First-principles data

Cr1 F2 Mn1 O1 [P1] | r2SCAN+U | ρ 4.13 g cm⁻³ | energy above the convex hull of competing phases 101 meV/atom
Ti-Ta-Fe-Co compound TiTaFeCo [F-43m] | r2SCAN+rVV10 | total magnetic moment per atom 0.45 Bohr magnetons per atom
Pt3InGa2 [P21/m] | r2SCAN | density of states at the Fermi energy including spin-orbit interaction 0.24 per eV per atom
Ta-Pd-Sn compound TaPd15Sn4 [P4/mmm] | r2SCAN | ⟨ε_2^inter⟩ (800–2500 nm) 46
ordered PbS0.2Te0.8 [C2/m] | optPBE-vdW (remark: doubtful) | conduction-band effective mass 0.14 m₀
Sc-Rh-Ir-Sn compound Sc3Rh2IrSn3 [P-62m] | r2SCAN | Sc 3d projected DOS at the Fermi level (states/eV per Sc atom) 0.60 | Rh 4d projected DOS at the Fermi level (states/eV per Rh atom) 0.52 | Ir 5d projected DOS at the Fermi level (states/eV per Ir atom) 0.54 | Sn 5s projected DOS at the Fermi level (states/eV per Sn atom) 0.017 | Sn 5p projected DOS at the Fermi level (states/eV per Sn atom) 0.53
KCuCoCl5 [C2/c] | r2SCAN+U+rVV10 | average QTAIM charge of K 0.87 e | average QTAIM charge of Cu 1.03 e | average QTAIM charge of Co 1.23 e | average QTAIM charge of Cl -0.63 e
vacancy-ordered double perovskite cesium hexachloroplatinate, conduction electrons | HSE06+SOC | (S²σ/τ)_max at T = 300 K 10 ×10¹⁰ W/(m K² s) | (S²σ/τ)_max at T = 600 K 24 ×10¹⁰ W/(m K² s) | (S²σ/τ)_max at T = 900 K 32 ×10¹⁰ W/(m K² s)
ZrS3 on WSe2 | r2SCAN+rVV10 with HSE06 band edges (remark: this method failed a lab check: barrier for holes) | band offset VBM(bottom layer) − VBM(top layer) 1.355 eV
alpha-vanadium pentoxide, interstitial vanadium | HSE06 (remark: further charges may be stable) | emission FWHM at 300 K for hole capture in charge state +2 0.67 eV
strontium cadmium arsenide (SrCd2As2) [P-3m1], +1.6% uniaxial strain along [0001], other dimensions held | PBEsol | lowest optical phonon frequency at Γ (imaginary shown as negative) 59.97 cm-1
barium strontium aluminum germanide (Ba2SrAl2Ge2) [Immm] | r2SCAN | number of 4p electrons per germanium atom in filled states 3.8 | E_F-referenced center of mass of the occupied Ge 4p partial DOS -2.00 eV
SrNiZn [C2/m] | r2SCAN | D(E_F) 0.61 per eV per atom
B10 La2 O19 Y1 [C2] | HSE06 | calculated E_g 0.36 eV
ordered SrMg0.25Zn0.75Ge [Pmm2] | PBEsol | cell volume per atom 24.4 A^3/atom
Ag4Au5In [P4/mmm] | r2SCAN | maximum ρλ over the transport axes 10.6 ×10⁻¹⁶ Ω m²
chalcopyrite copper aluminum diselenide, point defect F(Se) | r2SCAN with HSE06 band edges | charge-state transition level (+/-) referenced to the VBM 1.63 eV | charge-state transition level (+/-) under the CBM 0.65 eV
scandium gallium germanide (ScGaGe2) [P4/mmm] | r2SCAN | elastic tensor component C11 116 GPa | elastic tensor component C12 70.7 GPa | elastic tensor component C13 67.7 GPa | elastic tensor component C33 123 GPa | elastic tensor component C44 36.7 GPa | elastic tensor component C66 33.4 GPa
film of fcc Au (111) on rhombohedral NaInS2 (10-14) | r2SCAN+rVV10 (remark: this method failed a lab check: work of separation) | interface separation energy 0.695 J m⁻²
antimony trisulfide (Sb2S3) [R-3m] | HSE06+D3 | calculated E_g 0.59 eV [lab value: Sb2S3 (Pnma): band gap = 1.78 eV (298 K, direct)]
Ti-In-Sn compound Ti5In2Sn [I4/mmm] | r2SCAN | Ti spin moment magnitude (with SOC) 0.58 μ_B
Zr-Pd-Cu-Al compound ZrPdCuAl [P-3m1] | r2SCAN | interband contribution to ε_2 at 0.5 eV 37 | interband contribution to ε_2 at 0.75 eV 36 | interband contribution to ε_2 at 1 eV 24 | interband contribution to ε_2 at 1.25 eV 18 | interband contribution to ε_2 at 1.5 eV 14 | interband contribution to ε_2 at 2 eV 19
ordered Cs1.5Rb0.5CuP [Pm] | PBEsol (remark: doubtful) | direction-averaged optical dielectric constant 7.216 | polarization-averaged long-wavelength refractive index 2.686
MnNiP6 [C2/m] | r2SCAN | maximum ρλ over the transport axes 65.9 ×10⁻¹⁶ Ω m² | degree of spin polarization of the current -68 %